Computed values

junction between Zn$_{0.6875}$Mg$_{0.3125}$O and ZnO, coherently strained to (0001)-oriented GaN by HSE06 with spin–orbit coupling -> conduction band discontinuity ΔE$_{c}$ (positive if higher in ZnO) -0.439 eV, computed E$_{g}$(Zn0.6875Mg0.3125O) 3.14 eV, computed E$_{g}$(ZnO) 2.46 eV
Ta$_{4}$FeGe [P4/mcc, #124] by DFT (r2SCAN) -> volumetric mass density 14.45 g/cc, energy relative to competing phases 44 meV/atom, atomization energy per atom 6.93 eV per atom, DOS(E$_{F}$) 0.57 per eV per atom
SrCaSi [F-43m] by DFT (PBEsol) -> conduction-band effective mass 0.46 m_0
La$_{2}$Rh$_{3}$ZnSi$_{4}$ [P-4m2, #115], Vac$_\text{Si}$[0] defect (site 2 of 3), 40 atoms per supercell by DFT (PBEsol) -> DOS near E$_{F}$ (about ±0.4 eV) 0.640 states/eV per atom
wurtzite MgSe [P63mc], -0.75% uniaxial strain along [11-20] by DFT (r2SCAN) -> cell volume per atom 26.1 Å³ per atom
Gd on BAs(001) by DFT (r2SCAN) -> specific interface energy γ$_{i}$ -2.10 J/m^2
cubic AlP, Vac$_\text{Al}$ defect by hybrid DFT (HSE06) -> (-3/-2) thermodynamic transition level above the valence band edge 1.86 eV, (-3/-2) thermodynamic transition level below the conduction band edge 0.43 eV
Ba2Bi2O2Te3 [C2/m] by r2SCAN+rVV10 -> B/G ratio 1.71, longitudinal wave velocity 3.09 km/s, transverse elastic wave velocity v$_{t}$ 1.77 km/s, average sound speed v$_{avg}$ 1.97 km/s, Debye temperature (Θ$_{D}$) 188 K, minimum lattice contribution to the thermal conductivity 0.38 W/mK
Np(HPO3)2 [C2/m] by r2SCAN+rVV10 -> NN H–P separation 1.40 Å, NN P–O separation 1.52 Å, NN Np–O separation 2.22 Å
C$_{12}$H$_{16}$Cl$_{2}$N$_{2}$Si [P-1, #2] by r2SCAN+rVV10 -> effective hole mass 12° away from the [110] direction 2.4 m_0, effective hole mass 6° away from the [01−1] direction 6.6 m_0, effective hole mass 24° away from the [1−10] direction 12 m_0
a-GeO$_{2}$-BaO-Al$_{2}$O$_{3}$-TiO$_{2}$ (molar ratio 63.1:23.5:7:6.4) by DFT (r2SCAN) (remark: a learned potential made the glass) -> ε$_{s}$ 9.492
CsRb$_{3}$Cu$_{2}$As$_{2}$ [Pm, #6] by r2SCAN+rVV10 -> incompressibility K 21.5 GPa
HgCd$_{3}$Te$_{4}$ [P-4m2, #115], Vac$_\text{Cd}$ defect, 2f position, fractional coordinates 0.5, 0.5, 0.25 by r2SCAN+rVV10 with HSE06 band edges -> zero-phonon line for electron capture in charge state +2 0.57 eV, Franck–Condon shift for electron capture at charge +2 1.16 eV
Ba5In2Al2IrO13Cl [P63/mmc] by hybrid DFT (HSE06) -> computed minimum direct band gap 1.78 eV
SrHfSb [I4/mmm, #139] by hybrid DFT (HSE06) -> DOS near E$_{F}$ (about ±0.2 eV) 0.580 states/eV per atom, G$_{Hill}$ 30.52 GPa, Young's modulus (Voigt–Reuss–Hill average) 74.67 GPa, elastic stiffness c11 92.96 GPa, elastic stiffness c12 42.62 GPa, elastic stiffness c13 28.95 GPa
Mg$_{12}$InSn$_{3}$ [P4/mmm, #123] by DFT (r2SCAN) -> ρλ figure of merit along the worst transport axis 14.9 ×10⁻¹⁶ Ω m²
Y$_{4}$Sb$_{2}$PSe [P2/m, #10] by r2SCAN+rVV10 -> electronic density of states N(E$_{F}$) with SO coupling 0.24 per eV per atom
Au$_{5}$Zn$_{2}$Ga$_{2}$ [C2/m, #12] by DFT (r2SCAN) -> elastic modulus c$_{11}$ 173 GPa, elastic modulus c$_{12}$ 72.1 GPa, elastic modulus c$_{13}$ 101 GPa, elastic modulus c$_{22}$ 87.0 GPa, elastic modulus c$_{23}$ 91.4 GPa, elastic modulus c$_{33}$ 158 GPa
monoclinic ZrO$_{2}$, Mg$_\text{Zr}$–N$_\text{O}$ by hybrid DFT (HSE06) (remark: Mg_Zr–N_O(+5) has rearranged away from the named sites; Mg_Zr–N_O(+5) may not be converged) -> metastable (+4/+5) thermodynamic transition level above the valence band edge 1.83 eV, metastable (+4/+5) thermodynamic transition level below the conduction band edge 3.38 eV
Rb$_{2}$U$_{2}$VSe$_{6}$ [C2/m, #12] by r2SCAN+rVV10 -> computed energy gap for the semiconducting spin direction 2.71 eV
Na$_{3}$SbS$_{3}$ [P2$_{1}$3, #198] by DFT (r2SCAN) -> rms atomic displacement of sodium per Cartesian direction at 298 K 0.166 Å, rms atomic displacement of antimony per Cartesian direction at 298 K 0.123 Å, rms atomic displacement of sulfur per Cartesian direction at 298 K 0.140 Å
NaLiGeBr4 [Imma] by r2SCAN+rVV10 -> cell volume per atom 27.4 Å³ per atom
Fe6Ni5Pd [Cmmm] by DFT (r2SCAN) -> mean atoms-in-molecules (AIM) charge on Fe 0.36 e, mean atoms-in-molecules (AIM) charge on Ni -0.29 e, mean atoms-in-molecules (AIM) charge on Pd -0.71 e
InAlP$_{2}$ [P-4m2, #115], +1% (001) biaxial strain by DFT (r2SCAN) -> lowest zone-centre optic mode frequency (negative when imaginary) 109.3 cm⁻¹, average κ$_{L}$ at room temperature 37.87 W/mK, phonon thermal conductivity κ$_{ph}$ in the plane normal to c at room temperature 42.75 W/mK, κ$_{ph}$ ∥ c at room temperature 28.11 W/mK, Tr(κ$_{L}$)/3 at room temperature with zero isotopic mass variance 37.97 W/mK
CoFeSb$_{4}$O$_{12}$ [Cmmm, #65] by r2SCAN+U -> Weiss temperature θ$_{W}$ -13 K
MoSi$_{2}$ [Pnma, #62] by DFT (r2SCAN) -> computed bandgap energy 0.00 eV
Ta$_{3}$VO$_{8}$ [Cm, #8] by r2SCAN+U -> mean Bader basin volume V$_{Bader}$ of Ta 9.9 Å3, mean Bader basin volume V$_{Bader}$ of V 9.7 Å3, mean Bader basin volume V$_{Bader}$ of O 14.4 Å3
MnSiO3 [R-3], +1.6% biaxial strain in the (0001) plane by DFT (r2SCAN) (remark: without LO-TO splitting) -> highest Γ-point phonon frequency 776 cm⁻¹
Sc3Mg2Ni3 [P63/mcm] by DFT (r2SCAN) -> R(450 nm) 54 %, R(550 nm) 54 %, R(633 nm) 60 %, R(650 nm) 61 %
Sr$_{2}$GaSn$_{2}$ [C2/m, #12] by DFT (r2SCAN) -> real part of the dielectric function at 633 nm 8.6, Im(ε) at 633 nm 19
Ba$_{2}$SrGa$_{2}$ [P-3m1, #164] by DFT (r2SCAN) -> plasmonic figure of merit −ε′/ε″ at 633 nm 0.46, absorptance averaged over the solar spectrum in the opaque limit 43 %, luminous transmittance T$_{lum}$ for a 10 nm thin film 35 %, width of the hyperbolic region 0.00 eV, mean imaginary dielectric constant ε₂ due to interband transitions at wavelengths of 800 to 2500 nm 30
ZnO [P63mc] by DFT (r2SCAN) -> dE_g/dP 9.5 meV/GPa, computed ∂E$_{g}$/∂(ln V) -1.43 eV, computed derivative of the smallest direct gap with respect to ln V -1.43 eV, incompressibility K 150 GPa; vs experimental value: ZnO (hexagonal, P63mc): bulk modulus 143 GPa (293 K, polycrystal average from single-crystal data); ZnO (wurtzite, P63mc): pressure slope of the gap 23.6 meV/GPa (powder, A-exciton ground state, micron-size particles, optical absorption)